First-principles data

We ran r2SCAN+rVV10 on C6H8K2O8 [P21/c] and found that its E_hull is 140 meV per atom, its atomization energy per atom is 4.72 eV atom⁻¹ and its ρ_calc is 2.12 g/cm³. When C6H4N2S3 [Cc] is calculated with r2SCAN+rVV10, the E_hull is 288 meV per atom, the atomization energy per atom is 4.83 eV atom⁻¹ and the ρ_calc is 1.76 g/cm³.